crystal	space group	functional	volume of the unit cell [Å³]	number of atoms in the cell	volume per atom [Å³]
Mg2ScO2N	I4/mmm, No. 139	r²SCAN	122.3	12	10.19